Calculated properties

We ran DD-r2SCANH with spin-orbit coupling on Ag2HfTe3 in C2/m and found that its smallest vertical gap relative to the band gap Eg, both from DD-r2SCANH is 0.15 eV.
We ran DD-r2SCANH on tetragonal ordered K₀.₅Na₀.₅Si in I4₁/acd, #142 and found that its smallest vertical gap relative to the band gap Eg, both from DD-r2SCANH is 0.26 eV.
We ran DD-r2SCANH with spin-orbit coupling on tetragonal MgCdZn₂S₄ in I-4, #82 and found that its smallest vertical gap relative to the band gap Eg, both from DD-r2SCANH is 0.00 eV.
We ran DD-r2SCANH with spin-orbit coupling on rhombohedral Cu₆Zn₃As₄S₁₂ in R3, #146 and found that its smallest vertical gap relative to the band gap Eg, both from DD-r2SCANH is 0.16 eV.
We ran DD-r2SCANH with spin-orbit coupling on ilmenite-type AgSbO₃ and found that its smallest vertical gap relative to the band gap Eg, both from DD-r2SCANH is 0.02 eV.